Simulation summary

Sr2TiMoO6 (I4/m), Al substituting for Ti, 1 in 4 | DFT (PBE) | density of states within about 0.4 eV of the Fermi level: 0.321 states/eV per atom
GaS, 2D form | HSE06@PBE | ionization potential: 6.80 eV
BAs, doped with 10^18.75 cm⁻³ Be, grown at 900 °C with anion share 0.5 | VASP (PBEsol with hybrid band edges) (remark: an upper limit) | log10 of the compensating charge per cm³: 12
As$_{2}$O$_{3}$ (Pc) | a fit to the RPA's screening (on r²SCAN's bands) | inverse range of the screening: 1.28 Å⁻¹